First-principles data

crystal, symmetry, functional, result
MgGa2Se2S2, R-3m, HSE06+D3, "cell volume V (hexagonal axes, 21 atoms) 454.9 Å³; volume per atom 21.66 Å³"
Ti4Mn4Al, "P3m1, trigonal", r²SCAN, unit cell volume (9 atoms) 127.1 Å³
Ca2NiSi3, "Fddd, orthorhombic", r²SCAN, unit cell volume (Z = 16) 1907 Å³; volume per atom 19.86 Å³
TlIn5S6, P21/m, r²SCAN, volume of the unit cell 617.0 Å³; number of atoms in the cell 24
Ba3Ta2Se9, "P21/c, monoclinic", vdW-DF2, conventional cell volume (56 atoms) 1797 Å³; volume per atom 32.09 Å³
Ga6P3SbAs2, "Cm, monoclinic", MACE-MPA-0 (machine-learned potential), volume of the conventional unit cell (Z = 2) 557.2 Å³
Ba2In6Sn, "P-3m1, trigonal", PBEsol, unit cell volume 261.9 Å³; number of formula units Z 1
W2MnB2, "Immm, orthorhombic", r²SCAN, unit-cell volume 105.1 Å³; number of atoms in the cell 10
Fe3Ni2, "Fmmm, orthorhombic", PBE, cell volume 228.3 Å³; number of atoms in the cell 20; volume per atom 11.42 Å³
Li2ThGeS4, "P2/m, monoclinic", PBEsol, cell volume 161.0 Å³; number of formula units Z 1
Ni21Sb2P6, "Fm-3m, cubic", r²SCAN, cell volume 1337 Å³; number of formula units Z 4
TlAg16Ga7B8Se32, "I-4, tetragonal", HSE06, volume of the unit cell 2857 Å³; number of formula units Z 2